DFT results

Q: What does r²SCAN give for In$_5$As$_4$Sb (R3m)?
A: The calculated density is 5.546 g/cm^3, the ⟨d$_{NN}$⟩ is 2.660 Å, the cell length a is 4.383 Å, the c lattice constant is 53.74 Å and the average As-site bond length (4 nearest neighbors) is 2.664 Å.

Q: What does r²SCAN+U give for CuZnF$_5$ (P2$_1$/c)?
A: The calculated density is 4.63 g/cm^3 and the ΔE vs. competing phases is 38 meV/atom.

Q: What does r²SCAN give for MnPt$_6$Zn$_5$ (Cmmm)?
A: The calculated density is 15.05 g/cm^3, the ΔE vs. competing phases is 7 meV/atom, the E$_{coh}$ is 4.37 eV/atom and the Fermi-level density of states is 0.24 per eV per atom.

Task: estimate the r²SCAN+rVV10 result for AgMgGaTe$_3$ (Cm).
Answer: calculated density 5.16 g/cm^3, ΔE vs. competing phases 30 meV/atom and E$_{coh}$ 3.08 eV/atom

Q: What does r²SCAN give for TiMo$_2$Si$_6$ (C222)?
A: The calculated density is 5.58 g/cm^3, the ΔE vs. competing phases is 26 meV/atom, the E$_{coh}$ is 5.35 eV/atom and the Fermi-level density of states is 0.33 per eV per atom.

Task: estimate the r²SCAN result for TiCd3 (P63/mmc).
Answer: calculated density 7.91 g/cm^3, ΔE vs. competing phases 66 meV/atom, E$_{coh}$ 1.94 eV/atom and Fermi-level density of states 0.45 per eV per atom

Task: estimate the r²SCAN+rVV10 result for amorphous Hf60Al20Zr14Si6 oxide (remark: a learned potential made the glass).
Answer: mass density (ρ) 7.490 g/cm^3, tensile modulus 144 GPa, average cation coordination 5.95, average bond length 2.049 Å and formation energy relative to the pure elements -3.57 eV/atom

Q: What does r²SCAN give for MnFe$_5$ (Cm)?
A: The calculated density is 7.35 g/cm^3.

Task: estimate the HSE06 result for Na$_3$LiCu$_4$S$_4$ (C2/m).
Answer: calculated density 3.666 g/cm^3, ⟨d$_{NN}$⟩ 2.488 Å, cell length a 16.94 Å, cell parameter along the b axis 3.922 Å, c lattice constant 6.817 Å and β (conventional cell) 113.6 deg

Task: estimate the r²SCAN result for Hf$_4$NiB (Pc).
Answer: calculated density 12.62 g/cm^3, ΔE vs. competing phases 70 meV/atom, E$_{coh}$ 6.41 eV/atom and Fermi-level density of states 0.67 per eV per atom

Task: estimate the r²SCAN+rVV10 result for K$_2$NpO$_4$ (I4/mmm).
Answer: calculated density 5.25 g/cm^3, ΔE vs. competing phases -74 meV/atom and E$_{coh}$ 5.34 eV/atom

Task: estimate the r²SCAN+rVV10 result for Y$_2$NiSnSe$_6$ (Pnma).
Answer: calculated density 5.94 g/cm^3, ΔE vs. competing phases 52 meV/atom, E$_{coh}$ 4.58 eV/atom and Fermi-level density of states 0.20 per eV per atom

Measurements on SnO2 (tetragonal, P42/mnm) find a density of 7 g/cm³.
Task: estimate the r²SCAN result for SnO2 (Ama2).
Answer: calculated density 3.673 g/cm^3, ⟨d$_{NN}$⟩ 1.945 Å, cell length a 9.700 Å, cell parameter along the b axis 9.749 Å, c lattice constant 5.765 Å and average Sn-site bond length (4 nearest neighbors) 1.946 Å

Q: What does r²SCAN give for Ba$_4$CaGa$_2$Sb (I4/mcm)?
A: The calculated density is 4.53 g/cm^3, the ΔE vs. competing phases is 21 meV/atom, the E$_{coh}$ is 2.97 eV/atom and the Fermi-level density of states is 0.41 per eV per atom.

Task: estimate the r²SCAN result for Pd3InSb2 (Cmcm).
Answer: calculated density 9.23 g/cm^3, ΔE vs. competing phases -11 meV/atom, E$_{coh}$ 3.79 eV/atom and Fermi-level density of states 0.39 per eV per atom

Q: What does r²SCAN give for MgPd$_6$Sb (P4/mmm)?
A: The calculated density is 10.4 g/cm^3.

Task: estimate the r²SCAN result for K$_2$TcN$_3$ (Cmcm).
Answer: calculated density 3.02 g/cm^3 and E$_{coh}$ 4.04 eV/atom

Task: estimate the r²SCAN result for Cs4Mg3Cl10 (Cmce).
Answer: calculated density 3.10 g/cm^3, ΔE vs. competing phases 2 meV/atom and E$_{coh}$ 3.50 eV/atom

Q: What does r²SCAN+rVV10 give for HfTaMoSe$_6$ (P$\bar{1}$)?
A: The calculated density is 7.46 g/cm^3, the ΔE vs. competing phases is 74 meV/atom and the E$_{coh}$ is 5.15 eV/atom.

Q: What does r²SCAN+rVV10 give for amorphous Al50Ca50 oxide (remark: a learned potential made the glass)?
A: The mass density (ρ) is 2.982 g/cm^3, the tensile modulus is 89.987 GPa, the average cation coordination is 5.015, the average bond length is 2.128 Å and the formation energy relative to the pure elements is -3.268 eV/atom.

Task: estimate the r²SCAN result for Ni$_6$Ag$_3$Cd$_2$In$_{13}$ (P$\bar{3}$m1).
Answer: calculated density 8.44 g/cm^3, ΔE vs. competing phases 32 meV/atom, E$_{coh}$ 3.04 eV/atom and Fermi-level density of states 0.38 per eV per atom

Task: estimate the r²SCAN+rVV10 result for a-Si$_{0.61}$Y$_{0.39}$O$_{0.6}$N$_{0.8}$ (remark: a learned potential made the glass).
Answer: mass density (ρ) 3.96 g/cm^3

Measurements on BaZrO3 (Pm-3m) find a density of 6.26 g/cm³ (cubic, theoretical density).
Task: estimate the r²SCAN+rVV10 result for cubic BaZrO3 (Pm-3m).
Answer: calculated density 6.22 g/cm^3, ΔE vs. competing phases -54 meV/atom and E$_{coh}$ 7.00 eV/atom

Q: What does r²SCAN give for Ni$_2$Se$_3$ (P$\bar{3}$1c)?
A: The calculated density is 6.69 g/cm^3, the ΔE vs. competing phases is 34 meV/atom, the E$_{coh}$ is 3.70 eV/atom and the Fermi-level density of states is 0.43 per eV per atom.